When Fe₂LiNbP₂ [Pmma, orthorhombic] is calculated with DFT (PBEsol) (remark: the magnetic order is undecided), the magnetic moment per atom is 0.00 μ_B/atom.
When Ti5Ga2C3 [R-3m] is calculated with r2SCAN meta-GGA, the magnetic moment per atom is 0.00 μ_B/atom.
When CoIrTi₄ [I4₁md, tetragonal] is calculated with r2SCAN meta-GGA, the magnetic moment per atom is 0.00 μ_B/atom.
We ran r2SCAN meta-GGA on Ge₂Mo₃ [I4/m, tetragonal] and found that its magnetic moment per atom is 0.00 μ_B/atom.
When WIrTiAl [F-43m] is calculated with vdW-DF-C09, the magnetic moment per atom is 0.00 μ_B/atom.
We ran r²SCAN+rVV10 on RuSeTe [P2₁3, cubic] and found that its magnetic moment per atom is 0.00 μ_B/atom.
We ran r2SCAN meta-GGA on the (110) surface of Ti2TaMn3 [P4/mmm] (8.4 Å film) (remark: doubtful) and found that its magnetic moment per atom is 0.66 μ_B/atom.
We ran r2SCAN meta-GGA on Bi₂Ir₂Y₇ [Imm2, orthorhombic] and found that its magnetic moment per atom is 0.17 μ_B/atom.